AuBa$_2$O$_4$ (I4/mmm) by DFT (r2SCAN) (remark: metallic, and in good metals electrons carry most of the heat) -> electronic thermal conductivity by Wiedemann Franz at 300 K (PBEsol) 17 W/(m K), bulk over shear modulus 2.24, longitudinal sound speed 4.71 km/s, transverse sound speed 2.49 km/s, mean sound speed 2.79 km/s, Debye temperature 327 K, minimum lattice thermal conductivity 0.84 W/(m K)
AgAuSe$_4$ (P2$_1$/m) by hybrid DFT (HSE06) -> computed band gap 0.41 eV
GaNiS$_7$Sm$_3$ (P6$_3$) by DFT (r2SCAN) (remark: 4f levels left out) -> energy above hull 0.0 meV/atom, density 5.25 g/cm³, net moment without 4f moments 0.00 μB per formula unit
CrFe$_3$V$_4$ (P4/mmm) by LDA (VWN) -> net moment 0.13 μB per atom
Pt$_6$RhTi (P4/mmm) by DFT (r2SCAN) -> net moment 0.00 μB per atom
SiTe$_3$ (Pnma) by r2SCAN+rVV10 (remark: elastically unstable) -> elastic constant (C11) 37.4 GPa, elastic constant (C12) 7.0 GPa, elastic constant (C13) 4.7 GPa, elastic constant (C22) 76.5 GPa, elastic constant (C23) 3.6 GPa, elastic constant (C33) 24.4 GPa
lead sulphide (PbS) (Cmcm) by HSE06+SOC -> undoped Seebeck coefficient (900 K) -32 μV/K
CuMo$_2$O$_8$Sb (C2/c), electron transport by r2SCAN+SOC (remark: The undoped crystal's own electrons and holes change the coefficient by 10 μV/K or more up to 10¹⁸ per cm³ at 600 K and up to 10²⁰ at 900 K, and the second set's often at heavier doping and lower temperature too. Those values hang on the gap, and on giving electrons and holes the same relaxation time. r2SCAN usually makes a gap too narrow. HSE06 gives these bands a gap of 1.51 eV) -> highest power factor over relaxation time (300 K) 10 ×10¹⁰ W/(m K² s), highest power factor over relaxation time (600 K) 17 ×10¹⁰ W/(m K² s), highest power factor over relaxation time (900 K) 20 ×10¹⁰ W/(m K² s)
MgNi$_2$Pd$_2$Pt$_4$ (Imm2) by EAM (force field) -> bulk modulus 199 GPa
RhZn$_2$ (Fddd) by DFT (r2SCAN) -> energy of formation -0.38 eV per atom
ordered Zr$_{0.25}$Ti$_{0.75}$N (Pm-3m), Va$_{Ti}$[0], Ti-rich by DFT (r2SCAN) -> defect formation energy 2.59 eV
Ta(110) on MoO2(010) (tugarinovite structure) by r2SCAN+rVV10 (remark: this method failed its lab check) -> work of separation 3.82 J/m², work of adhesion (at most twice the metal's surface energy) 3.82 J/m², contact angle 70 degrees
CuFe$_2$La$_6$ (Immm) by DFT (r2SCAN) -> energy of formation 0.08 eV per atom
Cd$_5$LiZr$_2$ (I4/mmm) by DFT (r2SCAN) -> mean Bader charge (Li) 0.86 e, mean Bader charge (Zr) 0.91 e, mean Bader charge (Cd) -0.54 e
Hf$_2$O$_8$SiSn (Immm) by hybrid DFT (HSE06) -> density 7.824 g/cm³, mean distance to the nearest neighbour 1.903 Å, lattice constant a 6.161 Å, lattice constant b 6.589 Å, lattice constant c 6.605 Å, mean distance from the Hf site to its 6 nearest neighbours 2.072 Å
Ta3FeRu4 (Pbam), double counting: fixed, bands: r2scan, kelvin: 600 by r2SCAN+DMFT at 600 K with a fixed double counting -> magnetic ions' share of the states at the poorer edge of the gap by DMFT, taken as 0 if there is no gap or a wide band sets it 0.00 %